Simulation summary

r2SCAN+rVV10 predicts that SnIrTe (tin iridium telluride) (P2_1/c, monoclinic) has a shear elastic modulus of 73 GPa and a Young's modulus of elasticity of 181 GPa.

r²SCAN predicts that CrPd5Ag2 intermetallic (I4/mmm, tetragonal) has a shortest Cr–Pd distance of 2.73 Å, a distance between nearest palladium atoms of 2.73 Å and a distance between nearest silver atoms of 2.79 Å.

r²SCAN gives gallium antimonate (Cmmm, orthorhombic) a gallium 4s occupation number per atom of 0.5, a normalized first moment of the occupied Ga 4s projected density of states about the VBM of -6.18 eV, a gallium 4p occupation number per atom of 0.7, a normalized first moment of the occupied Ga 4p projected density of states about the VBM of -4.01 eV, an antimony 5s occupation number per atom of 0.7 and a normalized first moment of the occupied Sb 5s projected density of states about the VBM of -8.54 eV.

B3LYP gives Zn8Be8Ge15WN32 (P-4) a calculated bandgap energy of 1.21 eV.

r²SCAN gives Sr4Ag3Au (Pmm2) a 44 component of the elastic stiffness tensor in Voigt notation of 20.6 GPa, a 55 component of the elastic stiffness tensor in Voigt notation of 16.2 GPa and a 66 component of the elastic stiffness tensor in Voigt notation of 18.2 GPa.

r²SCAN gives BIT (Pc, monoclinic) a Fröhlich α (electrons) of 3.35, an electron polaron binding energy E_p of 203 meV and a ⟨ħω_LO⟩ of 59 meV.

r²SCAN predicts that Rh4PdPt3 intermetallic (C2/m, monoclinic) has a bulk modulus −V(∂P/∂V) of 251 GPa.

r2SCAN-L predicts that InGa5P3Sb3 (P3m1, trigonal) has an enthalpy of formation of -0.23 eV atom⁻¹.

r2SCAN with HSE06 band edges predicts that an O substitutional on As in Be2Si2AsP3 (C2, monoclinic) (at the defect's most favorable μ limit) has a charge-state +1 formation energy (E_F at the VB maximum) of 2.14 eV, a charge-state 0 formation energy (E_F at the VB maximum) of 3.48 eV and a charge-state -1 formation energy (E_F at the VB maximum) of 4.93 eV.

r²SCAN gives La3Cu4Ge2 (lanthanum copper germanide) (C2/m, monoclinic) an unscreened Drude ħω_p of 2.65 eV, a minimum unscreened plasma energy over polarizations of 1.72 eV, a lowest plasmon frequency of 12.92 eV, a −ε_1/ε_2 at 633 nm of 0.18, a solar absorptance α_s (opaque) of 47 % and a T_lum (film thickness 10 nm) of 35 %.

r²SCAN gives Ru3Pt intermetallic (R-3m, rhombohedral) a formation energy with respect to competing phases of 29 meV atom⁻¹ and a DOS at the Fermi level of 1.00 per eV per atom.

r²SCAN gives Nb5W4Mo (P4/mmm) a volume of 16.8 Å³ per atom.

r2SCAN+U predicts that Ni2PdF6 (nickel palladium fluoride) (P-31m, trigonal) has a net spin moment of 0.22 Bohr magnetons per atom.

r2SCAN and r2SCAN+rVV10 predicts that BaCaMgSb2 (barium calcium magnesium antimonide) (Cmc2_1, orthorhombic) (remark: signs depend on the cell's orientation) has an ionic part of the EO coefficient r33 of 1.62 pm/V, an ionic part of the EO coefficient r51 of 0.10 pm/V, an ionic part of the EO coefficient r13 of -0.27 pm/V, an ionic part of the EO coefficient r42 of -0.31 pm/V and an ionic part of the EO coefficient r23 of -0.24 pm/V.

r²SCAN predicts that HfCo2Ir intermetallic (P4/mmm, tetragonal) (remark: With all its spins parallel, the crystal lies 12 meV per spin above this order in r2SCAN, which is far less than in the model. So its spins don't follow the model, and none of these values can be relied on) has a Néel temperature of 757 K, a magnetic transition temperature (MFA) of 983 K, a paramagnetic Curie–Weiss temperature of 721 K, a bandwidth of spin-wave excitations of 557 meV and a maximum spin wave speed c_max of 54 km s⁻¹.

r²SCAN gives La3Ti4O12 (lanthanum titanium oxide) (R-3c, rhombohedral) a net spin moment of 0.00 Bohr magnetons per atom.

r²SCAN gives W4Cr9 intermetallic (R-3m, rhombohedral) a DOS at the Fermi level of 0.66 per eV per atom.

PET-OMat-S (machine-learned potential) predicts that CdB2PbO6 (R-3, rhombohedral) (ε_biax = -1.2% in the (10-10) plane) has a ΔE vs. the undeformed cell of 1.885 meV atom⁻¹ and a direction-averaged in-plane stress σ_ip (positive for tension) of -2.132 GPa.

r2SCAN+rVV10 predicts that C35H27N3O2 (C2, monoclinic) has an energy above the ground-state hull of 208 meV atom⁻¹, a cohesive energy E_c of 5.29 eV atom⁻¹ and a crystal density of 1.34 g/cm^3.

r²SCAN predicts that BaSrPbO4 (barium strontium lead oxide) (Cmcm, orthorhombic) has an energy above the ground-state hull of 54 meV atom⁻¹, a cohesive energy E_c of 4.76 eV atom⁻¹, a crystal density of 6.92 g/cm^3 and a formation enthalpy with spin-orbit coupling of -2.156 eV atom⁻¹.

r²SCAN gives SrZnGa2Sn intermetallic (Imm2, orthorhombic) a volume of 22.7 Å³ per atom.

PBEsol predicts that U2Co3Si (uranium cobalt silicide) (P6_3/mmc, hexagonal) (ε_biax = +2.4% in the (0001) plane) has a density of states within about 0.4 eV of the Fermi energy of 1.626 states/eV per atom, a spin polarisation in the vicinity of the Fermi level of 9.53 %, a largest atomic spin magnetic moment of 0.371 μB, a ΔE vs. the undeformed cell of 15.44 meV atom⁻¹ and a direction-averaged in-plane stress σ_ip (positive for tension) of 7.435 GPa.

r2SCAN+rVV10 predicts that the cubic ScPd3(100)/bcc Mo(110) interface, coincidence cell 3 has a work of separation per unit area of 4.16 J/m², a shortest interfacial contact distance of 2.50 Å and a Φ(ScPd3) − Φ(Mo) of 0.132 eV.

r²SCAN predicts that BaCa4Cu2N4 (barium calcium copper nitride) (P4/ncc, tetragonal) (temp. 300 K) has a phonon frequency at which cumulative κ_lat reaches 50% of the total of 51 1/cm and a phonon frequency at which cumulative κ_lat reaches 90% of the total of 156 1/cm.

r²SCAN gives LaYGa6 (P4/mmm) a volume of 20.6 Å³ per atom.

r²SCAN predicts that Sr2NiAsN (P4/mmm, tetragonal) has a CIE 1976 lightness of 75, a color coordinate a* of -2, a CIELAB b* of 2 and a chroma (C*_ab) of 3.

r²SCAN predicts that Pt on Si's site next to interstitial C in diamond cubic Si (Fd-3m) (remark: Pt_Si–C_i can rearrange into a lower defect) has an association energy (positive if bound) for (Pt_Si–C_i)[+1] from Pt_Si[+1] + C_i[0] of 1.37 eV and an association energy (positive if bound) for (Pt_Si–C_i)[−1] from Pt_Si[−1] + C_i[0] of 1.60 eV.

r2SCAN shifted to the HSE06 gap gives Al5C3N (P63mc) a static refractive index n(0) of 2.48, an ion-clamped dielectric constant of 6.15, a 589 nm refractive index of 2.59, a long-wavelength refractive-index anisotropy of 0.154, a Δn(589 nm) of 0.184 and an absorption threshold for vertical transitions at α = 1 μm⁻¹ of 3.17 eV.

r²SCAN predicts that Nb4WGe3 (niobium tungsten germanide) (I4/mcm, tetragonal) has an average Bader volume per Nb atom of 15.1 Å^3, an average Bader volume per W atom of 17.1 Å^3 and an average Bader volume per Ge atom of 17.7 Å^3.

r²SCAN gives Y2Au4Zn intermetallic (C2/m, monoclinic) (remark: metallic, and in good metals electrons carry most of the heat) a K/μ of 4.46, a P-wave velocity V_P of 3.36 km s⁻¹, a transverse sound velocity of 1.40 km s⁻¹, an average elastic wave velocity v_m of 1.58 km s⁻¹, a Debye temp. of 172 K and a κ_L,min of 0.46 W m⁻¹ K⁻¹.

r²SCAN gives LuNi2Si2 (I4/mmm) a wavelength at the reflectance minimum of 470 nm and a dip reflectivity R_dip of 36 %.

r²SCAN gives BaSrAg2 intermetallic (Fm-3m, cubic) a plasma energy ħω_p of 4.31 eV, an RMS Fermi velocity of 5.35 ×10⁵ m/s and a product of electrical resistivity ρ and carrier mean free path λ of 14.6 ×10⁻¹⁶ Ω m².